When RhBe2 in Cmcm is calculated with PBEsol, the magnetic moment is 0.00 μB/formula unit.

When yttrium disilicide (YSi2) in R-3m is calculated with r²SCAN, the total spin moment is 0.00 μB/formula unit.

When PbTi2ZrO6 in I-42m is calculated with PBEsol (remark: another spin order may be lower), the magnetic moment is 1.14 μB/formula unit.

We ran r²SCAN on Lu2InH in I-4m2 and found that its total spin moment is 0.19 μB per formula unit.

When K2MgO2 in Ibam is calculated with r²SCAN, the total magnetization per formula unit is 0.00 μB.

When CrGaF6 in P-3 is calculated with PBEsol+U (remark: another spin order may be lower), the net moment is 3.00 μB/formula unit.

When Cs4TlCa3Br12 in Im-3m is calculated with r²SCAN+rVV10, the magnetic moment is 0.00 μB per formula unit.

We ran LDA+SOC on MgRh2CoC in P4/mmm and found that its magnetic moment is 0.38 μB per formula unit.

When Cs2PdBr4F2 in I4/mmm is calculated with r²SCAN+rVV10, the net moment per formula unit is 0.00 μB.

We ran r²SCAN+U+rVV10 on ZnMoF6 in C2/m and found that its magnetic moment is 0.00 μB/formula unit.

When Pd2CoSn in F-43m is calculated with BEEF-vdW (remark: another spin order may be lower), the total magnetic moment is 1.35 μB/formula unit.

We ran LAK on PdPtFe6 in P-6m2 (remark: another spin order may be lower) and found that its magnetic moment is 18.62 μB per formula unit.

When Hf2Ru3Si in P6_3/mmc is calculated with PBE, the magnetic moment is 0.00 μB/formula unit.

We ran r²SCAN on RaThO3 in Pnma and found that its total magnetic moment is 0.00 μB per formula unit.

When CdCr3O6 in R3 is calculated with r²SCAN, the net magnetic moment is 0.00 μB/formula unit.

We ran r²SCAN on GaGeAs2 in Cm and found that its magnetic moment per formula unit is 0.00 μB.